[PBEsol+DMFT] GaRuIn (#63): electronic specific-heat coefficient γ = 2.469 mJ/(mol K²)
[PBEsol+DMFT] V3As2 (#83): electronic specific-heat coefficient γ = 22.580 mJ/(mol K²)
[PBEsol+DMFT] Ru2GeO (#160): electronic specific-heat coefficient γ = 9.304 mJ/(mol K²)
[PBEsol+DMFT] NbYSi (#129): electronic specific-heat coefficient γ = 12.480 mJ/(mol K²)
[PBEsol+DMFT] La2OsFeSi4 (Amm2): electronic specific-heat coefficient γ = 14.848 mJ/(mol K²)
[PBEsol+DMFT] NiPt5Cu4 (P4/mmm): electronic specific-heat coefficient γ = 43.51 mJ/(mol K²)
[PBEsol+DMFT] TiHfCN (#31): electronic specific-heat coefficient γ = 2.664 mJ/(mol K²)
[PBEsol+DMFT] MnPd3Al4 (P4/mmm): electronic specific-heat coefficient γ = 34.744 mJ/(mol K²)
[PBEsol+DMFT] CdNi4Nd (#216): electronic specific-heat coefficient γ = 15.636 mJ/(mol K²)
[PBEsol+DMFT] VTa3(110) slab (#225), film 9.1 angstroms in thickness: electronic specific-heat coefficient γ = 17.748 mJ/(mol K²)
[PBEsol+DMFT] Zr6AlCrO2 (Amm2), at 2 GPa: electronic specific-heat coefficient γ = 19.61 mJ/(mol K²)
[PBEsol+DMFT] Au2Nb (#191): electronic specific-heat coefficient γ = 2.400 mJ/(mol K²)
[PBEsol+DMFT] Sn2CoFeCu (#51): electronic specific-heat coefficient γ = 22.225 mJ/(mol K²)
[PBEsol+DMFT] Hf2MoAu (P4/mmm): electronic specific-heat coefficient γ = 7.524 mJ/(mol K²)
[PBEsol+DMFT] NiScMg, (001) thin film, roughly 8 angstroms thick, using the ordered phase's crystallographic axes, outermost magnesium atoms replaced by zinc: electronic specific-heat coefficient γ = 6.609 mJ/(mol K²)
[PBEsol+DMFT] Mo2Ta (#227), in the TaV2 lattice: electronic specific-heat coefficient γ = 9.768 mJ/(mol K²)
[PBEsol+DMFT] V2NiPd5 (I4/mmm): electronic specific-heat coefficient γ = 144.16 mJ/(mol K²)
[PBEsol+DMFT] Fe2Y4Cd3 (#10): electronic specific-heat coefficient γ = 55.683 mJ/(mol K²)
[PBEsol+DMFT] Ni3Co2 (#166): electronic specific-heat coefficient γ = 87.45 mJ/(mol K²)
[PBEsol+DMFT] BaMoSe3 (Pm-3m): electronic specific-heat coefficient γ = 12.675 mJ/(mol K²)
[PBEsol+DMFT] Ni6GaAl5 (Cmmm): electronic specific-heat coefficient γ = 12.62 mJ/(mol K²)
[PBEsol+DMFT] GaRuMg (#107): electronic specific-heat coefficient γ = 3.273 mJ/(mol K²)
[PBEsol+DMFT] TaPd3 (P63/mmc): electronic specific-heat coefficient γ = 5.052 mJ/(mol K²)
[PBEsol+DMFT] Ni2Rh4Ti2B (#139): electronic specific-heat coefficient γ = 22.590 mJ/(mol K²)